DFT results

Task: estimate the HSE06+SOC result for an AlAs/AlP heterostructure, (110) orientation, at the in-plane lattice constant of GaAs0.5P0.5.
Answer: electron barrier from the first layer into the second -0.140 eV, hole barrier from the first layer into the second 0.612 eV, calculated first layer's gap 1.70 eV and calculated second layer's gap 2.17 eV

Task: estimate the HSE06+SOC result for an AlSb/Ga0.3125In0.6875As heterostructure, (001) orientation, at the in-plane lattice constant of AlP0.3125Sb0.6875.
Answer: electron barrier from the first layer into the second -1.106 eV, hole barrier from the first layer into the second 0.381 eV, calculated first layer's gap 1.185 eV and calculated second layer's gap 0.459 eV

Task: estimate the HSE06+SOC result for Si0.25Ge0.75/Ge on Si0.25Ge0.75(110).
Answer: electron barrier from the first layer into the second -0.039 eV, hole barrier from the first layer into the second -0.258 eV, calculated first layer's gap 0.943 eV and calculated second layer's gap 0.646 eV

Task: estimate the HSE06+SOC result for a Ge0.65625Si0.34375/Ge heterostructure, (001) orientation, at the in-plane lattice constant of Si.
Answer: electron barrier from the first layer into the second 0.156 eV, hole barrier from the first layer into the second -0.369 eV, calculated first layer's gap 0.668 eV and calculated second layer's gap 0.455 eV

Q: What does HSE06+SOC give for a Ga0.5In0.5As/Al0.625Ga0.375As0.5Sb0.5 heterostructure, (001) orientation, at the in-plane lattice constant of InP?
A: The electron barrier from the first layer into the second is 0.998 eV, the hole barrier from the first layer into the second is -0.0926 eV, the calculated first layer's gap is 0.652 eV and the calculated second layer's gap is 1.56 eV.

Q: What does HSE06+SOC give for GaAs/MgS0.8125Se0.1875 on GaAs(110) (remark: this method failed a lab check: barrier for electrons)?
A: The electron barrier from the first layer into the second is 0.480 eV.

Task: estimate the HSE06+SOC result for a Ga0.6875Al0.3125N/In0.0625Al0.6875Ga0.25N heterostructure, (0001) orientation, at the in-plane lattice constant of Al0.75Ga0.25N.
Answer: electron barrier from the first layer into the second 0.223 eV, calculated first layer's gap 3.940 eV and calculated second layer's gap 4.289 eV

Task: estimate the HSE06+SOC result for a GaAs/AlP0.4375As0.5625 heterostructure, (001) orientation, at the in-plane lattice constant of GaAs.
Answer: electron barrier from the first layer into the second -0.121 eV, hole barrier from the first layer into the second 0.730 eV, calculated first layer's gap 1.304 eV and calculated second layer's gap 1.914 eV

Task: estimate the HSE06+SOC result for a MgSe0.0625S0.9375/Mg0.8125Cd0.1875S heterostructure, (001) orientation, at the in-plane lattice constant of GaAs.
Answer: electron barrier from the first layer into the second -0.375 eV, hole barrier from the first layer into the second -0.084 eV, calculated first layer's gap 4.348 eV and calculated second layer's gap 3.889 eV

Task: estimate the HSE06+SOC result for an AlP/Ga0.5625Al0.4375P heterostructure, (001) orientation, at the in-plane lattice constant of Al0.5625Ga0.4375P.
Answer: electron barrier from the first layer into the second 0.341 eV, hole barrier from the first layer into the second -0.345 eV, calculated first layer's gap 2.23 eV and calculated second layer's gap 2.23 eV

Task: estimate the HSE06+SOC result for an Al0.75In0.25Sb/Ga0.625In0.375Sb heterostructure, (110) orientation, at the in-plane lattice constant of Al0.75In0.25Sb.
Answer: electron barrier from the first layer into the second -0.791 eV, hole barrier from the first layer into the second -0.352 eV, calculated first layer's gap 1.415 eV and calculated second layer's gap 0.271 eV

Q: What does a dielectric-dependent hybrid+SOC give for a Ca0.5Pb0.5Zr0.75Sn0.25O3/BaZrO3 heterostructure, (001) orientation, at the in-plane lattice constant of BaSnO3 (remark: this method failed a lab check: barrier for electrons)?
A: The electron barrier from the first layer into the second is -0.396 eV.